| crystal | space group | system | theory | result | expt. |
|---|---|---|---|---|---|
| tetragonal HgLi₂O₂ | I4/mmm, No. 139 | - | r2SCAN+rVV10 | crystallographic density D_x 5.97 g cm⁻³; E_coh per atom 3.43 eV per atom | - |
| rhombohedral CHf₂O | R3̄m, No. 166 | - | r2SCAN | crystallographic density D_x 13.09 g cm⁻³; E_coh per atom 7.68 eV per atom; electronic density of states at the Fermi level N(E_F) 0.22 per eV per atom | - |
| orthorhombic ordered Cd₀.₅Zn₀.₅Cl₂ | Imma, No. 74 | - | r2SCAN+rVV10 | crystallographic density D_x 3.78 g cm⁻³; energy relative to the most stable decomposition products 19 meV per atom; E_coh per atom 2.78 eV per atom | - |
| orthorhombic Br₅K₂Pt | Cmcm, No. 63 | - | r2SCAN+rVV10 | crystallographic density D_x 4.37 g cm⁻³; energy relative to the most stable decomposition products 53 meV per atom; E_coh per atom 3.09 eV per atom; electronic density of states at the Fermi level N(E_F) 0.06 per eV per atom | - |
| tetragonal AuCl₆Cs₂I | I4/mmm, No. 139 | - | r2SCAN+rVV10 | crystallographic density D_x 3.95 g cm⁻³; energy relative to the most stable decomposition products 25 meV per atom; E_coh per atom 2.72 eV per atom | - |
| orthorhombic C₄Ta₃V | Cmmm, No. 65 | - | PBEsol | crystallographic density D_x 12.73 g cm⁻³; average nearest-neighbor distance 2.171 angstrom; unit cell dimension a 6.174 angstrom; lattice parameter b 8.742 angstrom; unit-cell parameter c 3.103 angstrom; average nearest-neighbor distance at the 6-coordinate V site 2.158 angstrom | - |
| rhombohedral BaTiO3 | R3m | - | r2SCAN | crystallographic density D_x 5.94 g cm⁻³; energy relative to the most stable decomposition products -41 meV per atom; E_coh per atom 6.46 eV per atom | BaTiO3 (perovskite, P4mm): density 6.02 g/cm³ |
| monoclinic Cu₃GdO₆ | C2/m, No. 12 | - | r2SCAN | crystallographic density D_x 5.62 g cm⁻³; energy relative to the most stable decomposition products 137 meV per atom; E_coh per atom 4.60 eV per atom | - |
| orthorhombic GaLiO₆Si₂ | Aea2, No. 41 | - | r2SCAN | crystallographic density D_x 2.92 g cm⁻³; energy relative to the most stable decomposition products 27 meV per atom; E_coh per atom 5.78 eV per atom | - |
| trigonal Ga₂NP | P3m1, No. 156 | - | PBEsol | crystallographic density D_x 4.934 g cm⁻³; average nearest-neighbor distance 2.064 angstrom; unit cell dimension a 3.503 angstrom; unit-cell parameter c 5.841 angstrom; first-shell ⟨d⟩ at the Ga site 2.059 angstrom | - |
| Sm3Lu3MoTe2 | P-62m | - | r2SCAN | crystallographic density D_x 8.81 g cm⁻³; energy relative to the most stable decomposition products 30 meV per atom; electronic density of states at the Fermi level N(E_F) 0.74 per eV per atom | - |
| tetragonal O₇SrTa₂Tl₂ | I4/mmm, No. 139 | - | r2SCAN | crystallographic density D_x 8.85 g cm⁻³; energy relative to the most stable decomposition products -9 meV per atom; E_coh per atom 6.14 eV per atom | - |
| orthorhombic I₄In₃Rb₃Te₄ | P222, No. 16 | - | r2SCAN | crystallographic density D_x 4.50 g cm⁻³; energy relative to the most stable decomposition products 77 meV per atom; E_coh per atom 2.63 eV per atom | - |
| Hg2PO3F | P1 | - | vdW-DF3-opt2 | crystallographic density D_x 6.60 g cm⁻³ | - |
| cubic In₂Ir₃Li₃ | Pn3̄m, No. 224 | spin-unpolarized | r2SCAN | crystallographic density D_x 11.51 g cm⁻³; E_coh per atom 4.09 eV per atom; electronic density of states at the Fermi level N(E_F) 0.29 per eV per atom | - |
| orthorhombic B₄OsU | Pbam, No. 55 | - | r2SCAN | crystallographic density D_x 12.70 g cm⁻³; energy relative to the most stable decomposition products -28 meV per atom; E_coh per atom 6.92 eV per atom; electronic density of states at the Fermi level N(E_F) 0.48 per eV per atom | - |
| orthorhombic CrH₄Li₂ | Imma, No. 74 | - | r2SCAN | crystallographic density D_x 1.88 g cm⁻³; E_coh per atom 2.54 eV per atom; electronic density of states at the Fermi level N(E_F) 0.14 per eV per atom | - |
| Ho3Os4Ge13 | Pm-3n | - | r2SCAN | crystallographic density D_x 9.98 g cm⁻³; energy relative to the most stable decomposition products 30 meV per atom; electronic density of states at the Fermi level N(E_F) 0.33 per eV per atom | - |
| tetragonal CuGaNi₅Te₂ | I4mm, No. 107 | - | r2SCAN | crystallographic density D_x 8.40 g cm⁻³; E_coh per atom 4.03 eV per atom; electronic density of states at the Fermi level N(E_F) 0.569 per eV per atom | - |
| cubic Rh₂Sr | Fd3̄m, No. 227 | - | r2SCAN | crystallographic density D_x 8.56 g cm⁻³; energy relative to the most stable decomposition products -57 meV per atom; E_coh per atom 4.50 eV per atom; electronic density of states at the Fermi level N(E_F) 0.78 per eV per atom | density 8.605 g/cm³ (Cu2Mg type (C15)) |
| trigonal I₃Rb₂Tl | P3̄m1, No. 164 | - | r2SCAN | crystallographic density D_x 5.04 g cm⁻³; energy relative to the most stable decomposition products 28 meV per atom; E_coh per atom 2.60 eV per atom | - |
| ScOs3B4 | Pmmn | - | r2SCAN | crystallographic density D_x 12.83 g cm⁻³; E_coh per atom 7.09 eV per atom; electronic density of states at the Fermi level N(E_F) 0.25 per eV per atom | - |
| tetragonal CsMgSb | P4/nmm, No. 129 | - | PBE | crystallographic density D_x 4.11 g cm⁻³; energy relative to the most stable decomposition products -213 meV per atom; E_coh per atom 2.23 eV per atom | - |
| rhombohedral MgN₂Ti₄ | R3̄m, No. 166 | - | r2SCAN | crystallographic density D_x 4.25 g cm⁻³; energy relative to the most stable decomposition products 66 meV per atom; E_coh per atom 5.47 eV per atom; electronic density of states at the Fermi level N(E_F) 0.85 per eV per atom | - |